{"compound": "tetragonal WRu3 intermetallic", "space_group": "I4/mmm, tetragonal", "method": "r²SCAN", "cell volume V (8 atoms) [Å³]": 112.9}
{"compound": "LiNiBO3", "space_group": "P-6", "method": "r2SCAN+U", "cell volume V (Z = 3) [Å³]": 167.2}